Simulation summary

r2SCAN+U gives CuV2O6 (P-1) a cell volume of 109.5 Å³ and a number of formula units Z of 1.
PBEsol predicts that Zn5S3Se2 (R3m, rhombohedral) has a cell volume (hexagonal axes, 30 atoms) of 614.4 Å³ and a volume per atom of 20.48 Å³.
SCAN+rVV10 gives bismuth (P63/mmc, hexagonal) a unit cell volume of 60.64 Å³ and a number of atoms in the cell of 2.
MACE-MPA-0 (machine-learned potential) predicts that InGaMgO4 (R3m) has a unit cell volume (hexagonal axes, 21 atoms) of 253.6 Å³.
LDA gives GaSiTe3 (C2/m, monoclinic) a unit cell volume of 561.2 Å³, a number of formula units Z of 4 and a volume per atom of 28.06 Å³.
r2SCAN+U predicts that CoPd2F9 (C2, monoclinic) has a cell volume of 300.2 Å³ and a number of atoms in the cell of 24.
LDA gives half-Heusler HfPtGe (F-43m, cubic) a unit cell volume (12 atoms) of 222.3 Å³.
r2SCAN predicts that FeCuSb2Te2 (Pmc21, orthorhombic) (remark: not the ground state) has a cell volume V of 348.3 Å³, a number of atoms in the cell of 12 and a volume per atom of 29.03 Å³.
rev-vdW-DF2 gives IrPt2S6 (C2/m, monoclinic) a unit-cell volume of 346.9 Å³, a number of atoms in the cell of 18 and a volume per atom of 19.27 Å³.
r2SCAN predicts that Pd12GaBi3 (P4/mmm, tetragonal) has a cell volume (Z = 1) of 265.6 Å³.
HSE06 gives Ti4C2SnPb (P2/m, monoclinic) a volume of the unit cell (8 atoms) of 121.4 Å³.
rev-vdW-DF2 predicts that MoPt2Se4STe (P1, triclinic) has a cell volume V of 202.7 Å³ and a number of formula units Z of 1.
LDA predicts that InAl3P2As2 (Pmm2, orthorhombic) has a unit cell volume of 179.1 Å³ and a number of atoms in the cell of 8.
HSE06 predicts that Ca3PbTi4O12 (Pm, monoclinic) has a volume of the conventional unit cell (Z = 1) of 229.2 Å³.
r2SCAN gives W2ReRh3 (Pmma, orthorhombic) a unit cell volume of 172.9 Å³ and a number of formula units Z of 2.
SevenNet-l3i5 (machine-learned potential) predicts that SrNiPdSi (R3m, rhombohedral) has a conventional cell volume (hexagonal axes) of 241.1 Å³ and a number of atoms in the cell of 12.
r2SCAN+D3(BJ) gives CH4N2Se (P21/c, monoclinic) a unit cell volume of 400.7 Å³, a number of atoms in the cell of 32 and a volume per atom of 12.52 Å³.
PBEsol gives B19 WIr (Pmma) a volume of the conventional unit cell of 58.83 Å³, a number of atoms in the cell of 4 and a volume per atom of 14.71 Å³.
LDA gives BAl3As4 (R3m, rhombohedral) a cell volume (hexagonal axes, Z = 3) of 483.4 Å³ and a volume per atom of 20.14 Å³.
r2SCAN predicts that Bi5Ga2O12 (C2/m, monoclinic) has a cell volume of 513.0 Å³, a number of formula units Z of 2 and a volume per atom of 13.50 Å³.
SCAN+rVV10 gives CdMgSSe (Pm, monoclinic) a unit cell volume of 202.4 Å³, a number of atoms in the cell of 8 and a volume per atom of 25.30 Å³.
optPBE-vdW predicts that BaRhSbO6 (P312) has a volume of the conventional unit cell of 142.7 Å³, a number of atoms in the cell of 9 and a volume per atom of 15.85 Å³.
r2SCAN+rVV10 gives SrIn2SnBi2 (Pmc21, orthorhombic) a cell volume of 388.9 Å³ and a number of atoms in the cell of 12.
r2SCAN+rVV10 predicts that Ca2(CN2)Te (P2/m, monoclinic) has a unit cell volume (6 atoms) of 119.6 Å³ and a volume per atom of 19.94 Å³.